a fcc Au(110)/tetragonal BaSe$_3$(100) junction, coincidence cell 3 was studied in r2SCAN+rVV10 (remark: this method failed a lab check: work of separation), where its work of separation equals 0.996 J/m2.
In3GeO6 (space group R-3) was studied in phonons alone in r2SCAN, at 300 K, where its r2SCAN electron mean free path at 300 K equals 14.8 nm.
InAlN2 (space group R3m) was studied in r2SCAN meta-GGA, where its cell parameter a equals 3.302 Å, its lattice constant c equals 16.43 Å, its calculated density equals 5.455 g/cm3, its average nearest-neighbor distance ⟨d$_{NN}$⟩ equals 1.949 Å, its shortest N nearest-neighbour distance equals 1.854 Å and its longest N–neighbour distance in the first coordination sphere equals 2.181 Å.
Within r2SCAN meta-GGA, the point defect Co$_\text{Bi}$ (next to 6 Te) in sulphotsumoite (Bi$_3$Te$_2$S) (substituted fraction x = 1/18) (remark: doubtful: it includes the strain energy of another functional's geometry) is found to have a substitution energy of 1.49 eV.
the calcium molybdenum fluoride CaMoF$_5$ (space group C2/c, no. 15) was studied in r2SCAN+U (remark: without LO-TO splitting), where its highest optical phonon frequency at Γ equals 602 cm^-1.
ordered Cd$_{0.2}$Zn$_{0.8}$Se$_{0.8}$S$_{0.2}$ (space group Imm2, no. 44) was studied in HSE06 hybrid DFT, where its calculated E$_g$ (direct) equals 2.36 eV and its calculated E$_g$^SOC equals 2.24 eV.
BaCaLa intermetallic (space group P4/nmm, no. 129) was studied in r2SCAN meta-GGA, where its Ba 5p electron count per atom (filled states) equals 6.0, its mean energy of the filled barium 5p states measured from the Fermi level equals -14.56 eV, its La 5d electron count per atom (filled states) equals 2.4, its mean energy of the filled lanthanum 5d states measured from the Fermi level equals -0.81 eV, its La 4f electron count per atom (filled states) equals 0.1 and its mean energy of the filled lanthanum 4f states measured from the Fermi level equals -0.63 eV.
Within r2SCAN meta-GGA, the cesium actinium titanium oxide Cs$_2$Ac$_2$Ti$_3$O$_{10}$ (space group I4/mmm, no. 139) is found to have a calculated E$_g$ (direct) of 2.45 eV and a calculated E$_g$^SOC of 2.34 eV.
Within r2SCAN+rVV10, the strontium europium iodide SrEuI$_4$ (space group P2/m, no. 10) is found to have an E_above_hull of 14 meV/atom, a cohesive energy of 3.58 eV atom⁻¹, a calculated density of 4.64 g/cm3 and a formation energy per atom including spin-orbit coupling of -1.865 eV atom⁻¹.
Within r2SCAN+DMFT at 600 K with a fixed double counting, the zirconium iron beryllium silicide Zr$_3$Fe$_3$BeSi$_2$ (space group P$\bar{6}$2m, no. 189) (double counting: fixed, bands: r2scan, kelvin: 600) is found to have a DMFT magnetic-ion character of the band-edge states (lesser of the two edge values, 0 if there is no gap or a broad band defines it) of 0.00 %.
Within r2SCAN meta-GGA, YScNiCu (space group Amm2) is found to have a cell volume per atom of 18.9 Å^3/atom.
Within r2SCAN+rVV10, ordered Rb$_{1.5}$K$_{0.5}$AgAs (space group Pm, no. 6) is found to have a Rb 4p electron count per atom (filled states) of 6.0, an occupied Rb 4p band centre relative to the VBM of -11.91 eV, a K 3p electron count per atom (filled states) of 6.0, an occupied K 3p band centre relative to the VBM of -14.76 eV, an Ag 4d electron count per atom (filled states) of 9.8 and an occupied Ag 4d band centre relative to the VBM of -3.94 eV.
Within r2SCAN meta-GGA, the cesium potassium rhodium fluoride CsKRhF$_6$ (space group P312, no. 149) is found to have an effective mass of conduction electrons within the a–b plane of 33 m0 and an electron effective mass m$_e$* along the c direction of 21 m0.
Within HSE06 hybrid DFT, the strontium platinum germanide SrPtGe$_3$ (space group Fmm2, no. 42) is found to have a cell volume per atom of 20.5 Å^3/atom.
Y2HfN3 (space group P-3m1) was studied in r2SCAN meta-GGA, where its ε$_2$ at 3 eV excluding the intraband (Drude) term equals 2.0 and its ε$_2$ at 5 eV excluding the intraband (Drude) term equals 3.8.
the Mo(110)/1L-BiOCl contact was studied in r2SCAN+rVV10 with HSE06 band edges (remark: the sheet didn't stay whole; this method failed a lab check: a barrier's change between two contacts, against spectra), where its hole barrier height equals 3.678 eV.
ordered In$_{0.6}$Ga$_{0.4}$P(010) (space group Imm2, no. 44) (thickness t = 10.1 Å) was studied in HSE06 hybrid DFT, where its E$_{vac}$ − E$_{CBM}$ equals 3.68 eV.
Within optB88-vdW, ZrCoNiSn intermetallic (space group F$\bar{4}$3m, no. 216) is found to have an electronic density of states near the Fermi level (within about 0.4 eV) of 0.918 states/eV per atom.
NiIr2F8 (space group C2/m) was studied in r2SCAN+U, where its Ni-site V$_{zz}$ equals -4.35 ×10²¹ V/m², its magnitude of the Ni quadrupole coupling constant equals 17.1 MHz and its highest zero-field quadrupole resonance frequency of the Ni nuclei equals 8.54 MHz.
The neutral point defect Va$_\text{Tl}$ (site 1 of 2) in Tl$_2$O (thallium(I) oxide) (space group R$\bar{3}$m, no. 166) (24-atom supercell) was studied in rVV10 (remark: doubtful: the moment doesn't fit the electron count, so bands are partly filled on this k-mesh), where its total spin magnetic moment of the cell equals 0.852 Bohr magnetons and its maximum local spin moment equals 0.147 Bohr magnetons.
Within r2SCAN meta-GGA, YMn2GeN (space group Cmcm) is found to have a second-order elastic constant C$_{11}$ of 165 GPa, a second-order elastic constant C$_{12}$ of 74.0 GPa, a second-order elastic constant C$_{13}$ of 68.1 GPa, a second-order elastic constant C$_{22}$ of 161 GPa, a second-order elastic constant C$_{23}$ of 53.0 GPa and a second-order elastic constant C$_{33}$ of 205 GPa.
Within r2SCAN+rVV10 with HSE06 band edges, the ZrSeS/WTe$_2$ vdW heterojunction (remark: unreliable, as it has next to no gap; this method failed a lab check: barrier for holes) is found to have a valence band step from ZrSeS to WTe$_2$ of 1.359 eV.
Zr4CuO2 (space group Cmcm) was studied in r2SCAN meta-GGA, where its Zr 4d electron count per atom (filled states) equals 2.9, its mean energy of the filled zirconium 4d states measured from the Fermi level equals -2.48 eV, its Cu 3d electron count per atom (filled states) equals 9.6, its mean energy of the filled copper 3d states measured from the Fermi level equals -3.83 eV, its O 2p electron count per atom (filled states) equals 4.8 and its mean energy of the filled oxygen 2p states measured from the Fermi level equals -7.27 eV.
Pb₂MnWO₆ (space group P2₁/c) was studied in DFT (PBEsol) (remark: not the ground state), where its ΔH$_f$ equals -1.65 eV atom⁻¹.
Within r2SCAN meta-GGA, Ca2BiInO6 (space group P21/c) is found to have a Ca-site V$_{zz}$ of -3.01 ×10²¹ V/m², an asymmetry parameter η of the Ca EFG tensor of 0.51, a magnitude of the Ca quadrupole coupling constant of 2.97 MHz, a highest zero-field quadrupole resonance frequency of the Ca nuclei of 0.619 MHz, a Bi-site V$_{zz}$ of 5.14 ×10²¹ V/m² and an asymmetry parameter η of the Bi EFG tensor of 0.78.
The (110) surface of InSnBi (space group F-43m) (5.2 Å film) was studied in DFT-LDA, where its calculated electronic band gap equals 0.00 eV.
Within HSE06 hybrid DFT, Ga on Hf's site next to Si on Hf's site in HfZrO4 (space group Pc) (an ordered alloy) is found to have a pairing energy (Ga$_\text{Hf}$′ + Si$_\text{Hf}^{•}$ → (Ga$_\text{Hf}$-Si$_\text{Hf}$)$^{×}$, positive if bound) of 0.69 eV and a pairing energy (Ga$_\text{Hf}$′ + Si$_\text{Hf}^{×}$ → (Ga$_\text{Hf}$-Si$_\text{Hf}$)′, positive if bound) of 0.58 eV.
Rb4Au7Sn2 (space group R-3m) was studied in r2SCAN meta-GGA, where its reflectance at 450 nm equals 51 %, its reflectance at 550 nm equals 38 %, its reflectance at 633 nm equals 34 % and its reflectance at 650 nm equals 38 %.
Within r2SCAN meta-GGA, the rubidium potassium silver chloride Rb$_2$KAgCl$_4$ (space group Cmcm, no. 63) is found to have a r2SCAN-calculated gap in the absence of spin-orbit effects of 3.68 eV.
ordered Zr$_{0.5}$Ti$_{0.5}$Te$_{0.75}$SeS$_{0.25}$ (space group Pm, no. 6) was studied in r2SCAN+D3(BJ), where its calculated density equals 5.478 g/cm3, its average nearest-neighbor distance ⟨d$_{NN}$⟩ equals 2.612 Å, its cell parameter a equals 6.460 Å, its b-axis lattice constant equals 3.714 Å, its lattice constant c equals 12.75 Å and its β (conventional cell) equals 90.24 deg.
S3 Si1 Y1 (space group R$\bar{3}$, no. 148) was studied in r2SCAN meta-GGA, where its bulk modulus B equals 23 GPa.
Within r2SCAN meta-GGA, the (010) surface of BaHgIn intermetallic (space group Imm2, no. 44) is found to have an E$_{vac}$ − E$_F$ of 1.99 eV.